Calculated properties

[r2SCAN-L] AlCuRuNb in F4̄3m: unit cell volume = 232.7 Å³, number of atoms in the cell = 16